Simulation summary

Formula & Space group & Case & Functional & Remark & Result & measured \\
\hline
TiNiZn3 & Pm-3m & - & DFT (r2SCAN) & - & formation energy relative to the convex hull 19 meV atom⁻¹; cohesive energy 3.02 eV per atom; N(E$_{F}$) 0.39 per eV per atom; bare electronic specific heat coefficient γ 4.55 mJ/(mol K²); calculated density 7.36 g/cm3 & - \\
Al$_{2}$SrSi$_{2}$ & P$\bar{3}$m1 & - & DFT (r2SCAN) & - & vibrational contribution to the entropy at 50 K 9.0 J/(mol K); vibrational contribution to the entropy at 100 K 35.5 J/(mol K); vibrational contribution to the entropy at 200 K 90.0 J/(mol K); vibrational contribution to the entropy at 298 K 132.0 J/(mol K); vibrational contribution to the entropy at 600 K 213.5 J/(mol K); vibrational contribution to the entropy at 1000 K 276.0 J/(mol K) & - \\
Sn$_{5}$RhCa & P4/mmm & - & PBEsol+DMFT & - & coefficient of the T-linear term in the electronic heat capacity 5.761 mJ/(mol K²) & - \\
Rh$_{4}$Y$_{5}$Ge$_{10}$ & P4/mbm & - & DFT (r2SCAN) & - & formation energy relative to the convex hull 1 meV atom⁻¹; cohesive energy 5.13 eV per atom; N(E$_{F}$) 0.35 per eV per atom; bare electronic specific heat coefficient γ 15.8 mJ/(mol K²); calculated density 7.26 g/cm3 & - \\
OsCaO$_{4}$ & Cmcm & - & DFT (r2SCAN) & - & formation energy relative to the convex hull 0.0 meV atom⁻¹; cohesive energy 5.50 eV per atom; N(E$_{F}$) 0.37 per eV per atom; bare electronic specific heat coefficient γ 5.22 mJ/(mol K²); calculated density 6.28 g/cm3; ΔE$_{f}$ with SOC -1.909 eV per atom & - \\
Co$_{3}$Cr & I4/mmm & - & PBEsol+DMFT & - & coefficient of the T-linear term in the electronic heat capacity 27.116 mJ/(mol K²) & - \\
Rh$_{2}$LaSb$_{2}$ & P4/nmm & - & DFT (r2SCAN) & - & formation energy relative to the convex hull 0.0 meV atom⁻¹; cohesive energy 4.93 eV per atom; N(E$_{F}$) 0.58 per eV per atom; bare electronic specific heat coefficient γ 6.85 mJ/(mol K²); calculated density 8.96 g/cm3; ΔE$_{f}$ with SOC -0.940 eV per atom & - \\
amorphous Al57Hf43 oxynitride with 50% N & - & - & r²SCAN+rVV10 & a learned potential made the glass & vibrational entropy at 300 K 1.98 k_B per atom; ZPVE 80.9 meV atom⁻¹ & - \\
MoW$_{2}$Si$_{6}$ & C222 & - & PET-OMAD-S (machine-learned potential) & - & lowest optical-branch frequency at the BZ center (negative for an imaginary mode) 145.3 cm⁻¹; α$_{V}$/3 (300 K) 7.634 ppm/°C; average Grüneisen parameter at 300 K 1.802; C$_{P}$(T = 300 K) 195.30 J/(mol K); S(298.15 K) 199.08 J/(mol K) & - \\
InFeLa & C2/m & - & DFT (r2SCAN) & - & formation energy relative to the convex hull 234 meV atom⁻¹; cohesive energy 3.87 eV per atom; N(E$_{F}$) 0.41 per eV per atom; bare electronic specific heat coefficient γ 2.88 mJ/(mol K²); calculated density 7.11 g/cm3 & - \\
CsPbF3 & R3c & - & DFT (r2SCAN) & - & Cv (T = 50 K) 61.0 J/(mol K); Cv (T = 100 K) 93.0 J/(mol K); Cv (T = 200 K) 113.0 J/(mol K); Cv (T = 298 K) 119.0 J/(mol K); Cv (T = 600 K) 123.0 J/(mol K); Cv (T = 1000 K) 124.0 J/(mol K) & - \\
AgInS$_{2}$O$_{8}$ & C2/m & - & a learned potential, harmonic, on a structure that the potential relaxed and DFT didn't & - & upper-to-lower edge frequency ratio of the lowest phonon band gap (machine-learning potential, 1 if no gap) 1.26; ZPE (MLIP) 90.3 meV atom⁻¹; vibrational entropy at 298 K from a machine-learning potential 248 J/(mol K) & - \\
Ca3Ir2In3 & Pnma & - & DFT (r2SCAN) & - & formation energy relative to the convex hull 35 meV atom⁻¹; cohesive energy 4.00 eV per atom; N(E$_{F}$) 0.50 per eV per atom; bare electronic specific heat coefficient γ 9.44 mJ/(mol K²); calculated density 7.15 g/cm3; ΔE$_{f}$ with SOC -0.530 eV per atom & - \\
MoHfGe(001) & Pnma & 8.3 Å film & PBEsol+DMFT & - & coefficient of the T-linear term in the electronic heat capacity 4.260 mJ/(mol K²) & - \\
RuMoV$_{3}$ & C2/m & - & DFT (r2SCAN) & - & formation energy relative to the convex hull 0.0 meV atom⁻¹; cohesive energy 5.49 eV per atom; N(E$_{F}$) 0.55 per eV per atom; bare electronic specific heat coefficient γ 6.45 mJ/(mol K²); calculated density 8.51 g/cm3 & - \\
LaZn2Ge & P4/mmm & - & DFT (r2SCAN) & - & formation energy relative to the convex hull 334 meV atom⁻¹; cohesive energy 2.99 eV per atom; N(E$_{F}$) 0.39 per eV per atom; bare electronic specific heat coefficient γ 3.72 mJ/(mol K²); calculated density 6.55 g/cm3 & - \\
Pt$_{3}$Pd$_{2}$Sb$_{2}$ & C2/m & - & DFT (r2SCAN) & - & formation energy relative to the convex hull 105 meV atom⁻¹; cohesive energy 4.59 eV per atom; N(E$_{F}$) 0.40 per eV per atom; bare electronic specific heat coefficient γ 6.65 mJ/(mol K²); calculated density 13.79 g/cm3; ΔE$_{f}$ with SOC -0.224 eV per atom & - \\
Mn2B & I4/mcm & - & PBEsol+DMFT & - & coefficient of the T-linear term in the electronic heat capacity 6.537 mJ/(mol K²) & Mn2B (phase not stated): Sommerfeld coefficient = 13.761 mJ/(mol K²) \\
Co2WSi6 & C222 & - & PBEsol+DMFT & - & coefficient of the T-linear term in the electronic heat capacity 17.478 mJ/(mol K²) & - \\
IrAuF$_{6}$ & P$\bar{1}$ & - & r²SCAN+rVV10 & - & Cv (T = 50 K) 46.4 J/(mol K); Cv (T = 100 K) 89.6 J/(mol K); Cv (T = 200 K) 140.8 J/(mol K); Cv (T = 298 K) 165.6 J/(mol K); Cv (T = 600 K) 189.6 J/(mol K); Cv (T = 1000 K) 196.0 J/(mol K) & - \\
Ti2BiSb3 & Fmm2 & - & PBEsol+DMFT & - & coefficient of the T-linear term in the electronic heat capacity 4.656 mJ/(mol K²) & - \\
Sn$_{3}$Pd$_{4}$La$_{2}$Sb & P$\bar{4}$m2 & - & DFT (r2SCAN) & - & formation energy relative to the convex hull 46 meV atom⁻¹; cohesive energy 4.52 eV per atom; N(E$_{F}$) 0.58 per eV per atom; bare electronic specific heat coefficient γ 13.6 mJ/(mol K²); calculated density 8.57 g/cm3; ΔE$_{f}$ with SOC -0.862 eV per atom & - \\
HfZr2Pd2Cu2As4 & Pm & - & DFT (r2SCAN) & - & formation energy relative to the convex hull 73 meV atom⁻¹; cohesive energy 4.85 eV per atom; N(E$_{F}$) 0.38 per eV per atom; bare electronic specific heat coefficient γ 9.9 mJ/(mol K²); calculated density 8.56 g/cm3; ΔE$_{f}$ with SOC -0.738 eV per atom & - \\
CrB2 & P63/mmc & - & PBEsol+DMFT & - & coefficient of the T-linear term in the electronic heat capacity 3.291 mJ/(mol K²) & CrB2 (P6/mmm): Sommerfeld coefficient = 13.59 mJ/(mol K²) \\